crystal  symmetry  theory  result
La2Mg16Zn  #160  DFT-r2SCAN  5d orbital population per La atom (occupied states) 3.1; lanthanum 5d band centre (filled states only, Fermi level at zero) -1.19 eV; 4f orbital population per La atom (occupied states) 0.1; lanthanum 4f band centre (filled states only, Fermi level at zero) -0.81 eV; 3d orbital population per Zn atom (occupied states) 10; zinc 3d band centre (filled states only, Fermi level at zero) -7.09 eV
SrAl2Ge2  #62  DFT-r2SCAN  3p orbital population per Al atom (occupied states) 2.0; aluminum 3p band centre (filled states only, Fermi level at zero) -4.53 eV; 4s orbital population per Ge atom (occupied states) 1.3; germanium 4s band centre (filled states only, Fermi level at zero) -9.02 eV; 4p orbital population per Ge atom (occupied states) 3.5; germanium 4p band centre (filled states only, Fermi level at zero) -2.97 eV
Y4Sb3Te  #47  r2SCAN+rVV10  4d orbital population per Y atom (occupied states) 2.0; yttrium 4d band centre (filled states only, Fermi level at zero) -3.20 eV; 5s orbital population per Sb atom (occupied states) 1.5; antimony 5s band centre (filled states only, Fermi level at zero) -9.72 eV; 5p orbital population per Sb atom (occupied states) 3.9; antimony 5p band centre (filled states only, Fermi level at zero) -2.83 eV
Y2Zr8O19  #115  DFT-r2SCAN  4d orbital population per Y atom (occupied states) 1.2; occupied Y 4d band center relative to the valence band maximum -3.11 eV; 4d orbital population per Zr atom (occupied states) 1.7; occupied Zr 4d band center relative to the valence band maximum -3.69 eV; 2p orbital population per O atom (occupied states) 4.9; occupied O 2p band center relative to the valence band maximum -2.62 eV
Pd5Pt2Zn2  #9  DFT-r2SCAN  4d orbital population per Pd atom (occupied states) 9.4; palladium 4d band centre (filled states only, Fermi level at zero) -2.62 eV; 5d orbital population per Pt atom (occupied states) 9.1; platinum 5d band centre (filled states only, Fermi level at zero) -2.93 eV; 3d orbital population per Zn atom (occupied states) 10; zinc 3d band centre (filled states only, Fermi level at zero) -6.98 eV
Mg3NF3  #221  DFT-r2SCAN  2p orbital population per N atom (occupied states) 5.2; occupied N 2p band center relative to the valence band maximum -0.55 eV; 2p orbital population per F atom (occupied states) 5.8; occupied F 2p band center relative to the valence band maximum -5.35 eV
SrCaSn2Br8  #10  r2SCAN+rVV10  5s orbital population per Sn atom (occupied states) 2.0; occupied Sn 5s band center relative to the valence band maximum -4.93 eV; 5p orbital population per Sn atom (occupied states) 1.4; 4p orbital population per Br atom (occupied states) 5.6; occupied Br 4p band center relative to the valence band maximum -2.25 eV
ScRh3B4  #176  DFT-r2SCAN  3d orbital population per Sc atom (occupied states) 1.8; scandium 3d band centre (filled states only, Fermi level at zero) -3.33 eV; 4d orbital population per Rh atom (occupied states) 8.1; rhodium 4d band centre (filled states only, Fermi level at zero) -3.59 eV; 2p orbital population per B atom (occupied states) 2.5; boron 2p band centre (filled states only, Fermi level at zero) -4.85 eV
Ca6MnO8  Fm-3m  r2SCAN+U  3d orbital population per Mn atom (occupied states) 4.8; occupied Mn 3d band center relative to the valence band maximum -3.12 eV; 2p orbital population per O atom (occupied states) 5.3; occupied O 2p band center relative to the valence band maximum -1.34 eV
KSr2PuO5  #71  r2SCAN+U  3p orbital population per K atom (occupied states) 6.0; occupied K 3p band center relative to the valence band maximum -13.21 eV; 6d orbital population per Pu atom (occupied states) 1.6; occupied Pu 6d band center relative to the valence band maximum -3.01 eV; 5f orbital population per Pu atom (occupied states) 4.7; occupied Pu 5f band center relative to the valence band maximum -1.42 eV
La6NiIn2  #189  DFT-r2SCAN  5s orbital population per In atom (occupied states) 1.2; indium 5s band centre (filled states only, Fermi level at zero) -5.23 eV; 5p orbital population per In atom (occupied states) 2.1; indium 5p band centre (filled states only, Fermi level at zero) -1.24 eV
C16H4AgCl4N8  I41/a  r2SCAN+rVV10  1s orbital population per H atom (occupied states) 0.6; hydrogen 1s band centre (filled states only, Fermi level at zero) -6.67 eV; 3p orbital population per Cl atom (occupied states) 5.0; chlorine 3p band centre (filled states only, Fermi level at zero) -3.83 eV
Li2ZnN2H2  #60  DFT-r2SCAN  3d orbital population per Zn atom (occupied states) 10; occupied Zn 3d band center relative to the valence band maximum -5.61 eV; 2p orbital population per N atom (occupied states) 4.8; occupied N 2p band center relative to the valence band maximum -2.88 eV; 1s orbital population per H atom (occupied states) 0.4; occupied H 1s band center relative to the valence band maximum -5.64 eV
Ba2Ag5Ge3  #115  DFT-r2SCAN  4p orbital population per Ge atom (occupied states) 3.1; germanium 4p band centre (filled states only, Fermi level at zero) -2.84 eV
Zr2Pd2Al  P4/mbm  DFT-r2SCAN  4d orbital population per Zr atom (occupied states) 2.9; zirconium 4d band centre (filled states only, Fermi level at zero) -2.45 eV; 4d orbital population per Pd atom (occupied states) 9.1; palladium 4d band centre (filled states only, Fermi level at zero) -4.08 eV; 3p orbital population per Al atom (occupied states) 2.4; aluminum 3p band centre (filled states only, Fermi level at zero) -2.51 eV
BaCu2SnS4  #152  DFT-r2SCAN  5p orbital population per Ba atom (occupied states) 6.0; occupied Ba 5p band center relative to the valence band maximum -12.93 eV; 3d orbital population per Cu atom (occupied states) 9.8; occupied Cu 3d band center relative to the valence band maximum -1.79 eV; 5s orbital population per Sn atom (occupied states) 1.2; occupied Sn 5s band center relative to the valence band maximum -9.03 eV
Ti2FePdBi2  #122  DFT-r2SCAN  6s orbital population per Bi atom (occupied states) 1.7; occupied Bi 6s band center relative to the valence band maximum -12.06 eV; 6p orbital population per Bi atom (occupied states) 3.8; occupied Bi 6p band center relative to the valence band maximum -3.82 eV
CeIrAlH2  #194  DFT-r2SCAN  5d orbital population per Ce atom (occupied states) 2.1; cerium 5d band centre (filled states only, Fermi level at zero) -3.41 eV; 4f orbital population per Ce atom (occupied states) 1.2; cerium 4f band centre (filled states only, Fermi level at zero) -0.44 eV; 5d orbital population per Ir atom (occupied states) 8.0; iridium 5d band centre (filled states only, Fermi level at zero) -3.20 eV
La4N3F  #65  DFT-r2SCAN  2p orbital population per F atom (occupied states) 5.4; fluorine 2p band centre (filled states only, Fermi level at zero) -8.40 eV
CsScGe2Br8  #147  r2SCAN+rVV10  4p orbital population per Br atom (occupied states) 5.4; occupied Br 4p band center relative to the valence band maximum -1.99 eV
Zr6PtGe2  #189  DFT-r2SCAN  4d orbital population per Zr atom (occupied states) 3.1; zirconium 4d band centre (filled states only, Fermi level at zero) -1.60 eV; 5d orbital population per Pt atom (occupied states) 8.7; platinum 5d band centre (filled states only, Fermi level at zero) -4.39 eV; 4s orbital population per Ge atom (occupied states) 1.4; germanium 4s band centre (filled states only, Fermi level at zero) -8.66 eV
Cs3K3PbI8  R-3m  r2SCAN+rVV10  5p orbital population per Cs atom (occupied states) 6.0; occupied Cs 5p band center relative to the valence band maximum -7.29 eV; 3p orbital population per K atom (occupied states) 6.0; occupied K 3p band center relative to the valence band maximum -12.56 eV; 6s orbital population per Pb atom (occupied states) 2.0; occupied Pb 6s band center relative to the valence band maximum -6.47 eV
K3Mo(PO4)2  P-3m1  r2SCAN+U  3p orbital population per K atom (occupied states) 6.0; occupied K 3p band center relative to the valence band maximum -12.64 eV; 4d orbital population per Mo atom (occupied states) 4.0; occupied Mo 4d band center relative to the valence band maximum -3.04 eV; 3p orbital population per P atom (occupied states) 1.1; occupied P 3p band center relative to the valence band maximum -6.01 eV
Y5In2Ge  I4/mcm  DFT-r2SCAN  4s orbital population per Ge atom (occupied states) 1.4; germanium 4s band centre (filled states only, Fermi level at zero) -8.28 eV; 4p orbital population per Ge atom (occupied states) 3.3; germanium 4p band centre (filled states only, Fermi level at zero) -2.11 eV